CsTlPtCl3Br3 (R3m) by DFT (LDA) -> unit cell volume (hexagonal axes) 730.3 Å³, number of atoms in the cell 27
Hf2TiGeC4 (P3m1) by PET-MAD-S 1.6 (machine-learned potential) -> volume of the unit cell 114.2 Å³, number of formula units Z 1
Mg5ZnIn6 (Immm) by DFT (r2SCAN) -> unit-cell volume 533.5 Å³, number of atoms in the cell 24, volume per atom 22.23 Å³
Hf18Sn5OsO48 (C2) by DFT (r2SCAN) -> cell volume 1745 Å³, number of formula units Z 2, volume per atom 12.12 Å³
In3Se2S2 (Cm) by r2SCAN+rVV10 -> unit cell volume (Z = 4) 724.6 Å³
CsSc2Se6 (Immm) by DFT (r2SCAN) -> unit cell volume 510.5 Å³, number of formula units Z 2
MgHfNi4 (F-43m) by SevenNet-l3i5 (machine-learned potential) -> unit-cell volume 318.5 Å³, number of formula units Z 4
LaRu2P2 (I4/mmm) by DFT (r2SCAN) -> volume of the unit cell (10 atoms) 177.9 Å³
ordered BaZn0.5Cd0.5Sn (C2/m) by MACE-MPA-0 (machine-learned potential) -> cell volume 807.5 Å³, number of atoms in the cell 24
NbRh (Pmma) by DFT (r2SCAN) -> unit cell volume 187.7 Å³, number of atoms in the cell 12
Pb2SnSeTe2 (Cm) by DFT (PBEsol) -> unit-cell volume 370.8 Å³, number of atoms in the cell 12
C10H16N4O7Zn (P-1) by r2SCAN+rVV10 -> cell volume V (Z = 2) 694.6 Å³